Computed values

At the PET-OMat-S (machine-learned potential) level, Ti₂W₇ (P3̄m1) shows a conventional cell volume of 144.5 Å³ and a number of formula units Z of 1.